| crystal | space group | method | remark | magnetic moment [μB/formula unit] |
|---|---|---|---|---|
| SrCd3O4 | Cmmm | r2SCAN0 | - | 0.00 |
| C6H12Cl2CuN4O4 | #14 | r2SCAN+rVV10 | - | 1.00 |
| KBaNiO3 | #64 | PBE+U | - | 0.00 |
| Pb2CuTeO6 | #87 | LDA | - | 0.00 |
| CuPtSe2 | #164 | r2SCAN+rVV10 | - | 0.00 |
| NaCuS4 | P2/m | r²SCAN | - | 0.00 |
| manganese telluride | #119 | PBEsol+SOC | - | 0.00 |
| Co2Al3 | #139 | r2SCAN+rVV10 | the magnetic order is undecided | 0.00 |
| Li2YCuAs2 | #156 | r²SCAN | - | 0.00 |
| ErFeO3 orthoferrite | - | r2SCAN+rVV10 | in its own antiferromagnetic order; 4f moments left out | 0.00 |
| PtAsSe | #60 | HSE06+D3 | - | 0.00 |
| Ga2Ge7 | #51 | r²SCAN | - | 0.00 |
| Ca3YPt4 | I4/mmm | r²SCAN | - | 0.00 |
| Co2CuAg4Al | #99 | GGA-PBEsol | another spin order may be lower | 1.70 |
| Ti2Mn2VNiAl2 | P-4m2 | TM | another spin order may be lower | 5.92 |
| HfVBi | #139 | r²SCAN | another spin order may be lower | 0.82 |
| Ca6MgAg2 | #71 | r²SCAN | - | 0.00 |
| Mn5Ti(PO4)6 | P1 | r2SCAN+U | the magnetic order is undecided | 13.00 |
| Sr19O18(O2) | #85 | r²SCAN | - | 0.00 |
| BaEu2(PO4)2 | #166 | r²SCAN | - | 14.00 |
| PdTlAs | #129 | r²SCAN | - | 0.00 |
| NaSrBiF6 | #143 | HSE | - | 0.00 |
| Fe7Ru | #229 | LDA (VWN) | another spin order may be lower | 16.16 |
| CoPt5 | #123 | PBEsol+SOC | - | 2.71 |